When YTiSi in No. 129 is calculated with DFT-r2SCAN, the unit-cell volume is 124.1 Å³ and the number of atoms in the cell is 6. When CuSn2 in No. 225 is calculated with LDA+SOC, the volume of the conventional unit cell is 254.5 Å³ and the number of atoms in the cell is 12. We ran DFT-HSE06 on YMgAl4 in No. 216 and found that its volume of the unit cell is 468.8 Å³, its number of atoms in the cell is 24 and its volume per atom is 19.54 Å³. When Sr2Sn(OH)8 in No. 14 is calculated with r²SCAN+rVV10, the volume of the conventional unit cell is 366.3 Å³ and the number of atoms in the cell is 38.